Simulation summary

orthorhombic Ti3PdPt2Zn2Al (Amm2); DFT-r2SCAN; shear modulus: 78.4 GPa; Young's modulus: 203 GPa; Poisson ratio: 0.30; density: 9.77 g/cm³; hydrostatic bulk modulus: 165 GPa; universal anisotropy index: 0.08
monoclinic Zr8GeSi7 (Pm); DFT-r2SCAN; shear modulus: 96 GPa; Young's modulus: 236 GPa
monoclinic CoFeF4 (P2_1/c); r²SCAN+U; shear modulus: 34.3 GPa; Young's modulus: 93.6 GPa; Poisson ratio: 0.36; density: 4.42 g/cm³; hydrostatic bulk modulus: 112 GPa; universal anisotropy index: 3.0
Ba4SeS3 (P2/m); r²SCAN+rVV10; shear modulus: 22.5 GPa; Young's modulus: 57.5 GPa; Poisson ratio: 0.28; density: 4.56 g/cm³; hydrostatic bulk modulus: 42.8 GPa; universal anisotropy index: 0.49
orthorhombic KOCN (Ima2); DFT-r2SCAN; shear modulus: 15 GPa; Young's modulus: 37 GPa
tetragonal Ca2Ag3Al4Sn (P-4m2); DFT-r2SCAN; shear modulus: 27.2 GPa; Young's modulus: 71.9 GPa; Poisson ratio: 0.32; density: 4.90 g/cm³; hydrostatic bulk modulus: 66.6 GPa; universal anisotropy index: 0.19
ZrSi (Pnma); DFT-r2SCAN; shear modulus: 97.0 GPa; Young's modulus: 239 GPa; Poisson ratio: 0.23; density: 5.62 g/cm³; hydrostatic bulk modulus: 149 GPa; universal anisotropy index: 0.33; vs observed: ZrSi (phase not stated): density = 5.5 g/cm³
α-RuP4 (P21/c); DFT-r2SCAN; shear modulus: 115 GPa; Young's modulus: 277 GPa; Poisson ratio: 0.21; density: 4.82 g/cm³; hydrostatic bulk modulus: 157 GPa; universal anisotropy index: 0.36; vs observed: density = 4.86 g/cm³ (r (CdP4 type), 298 K, X-ray density)
tetragonal Ti2CoNiPt2Al2 (P-4m2); DFT-r2SCAN; shear modulus: 61.0 GPa; Young's modulus: 165 GPa; Poisson ratio: 0.36; density: 9.80 g/cm³; hydrostatic bulk modulus: 191 GPa; universal anisotropy index: 2.4
Rb3GaF6 (P-1); DFT-r2SCAN; shear modulus: 7.6 GPa; Young's modulus: 21.4 GPa; Poisson ratio: 0.41; density: 4.04 g/cm³; hydrostatic bulk modulus: 38.1 GPa; universal anisotropy index: 7.9
triclinic Mg5O2(AsO4)2 (P-1), nonmagnetic calculation; r²SCAN+U; shear modulus: 43.9 GPa; Young's modulus: 107 GPa
triclinic KH2C10O8S4 (P-1); DFT-r2SCAN; shear modulus: 6.8 GPa; Young's modulus: 17.8 GPa; Poisson ratio: 0.30; density: 2.01 g/cm³; hydrostatic bulk modulus: 12.8 GPa; universal anisotropy index: 7.4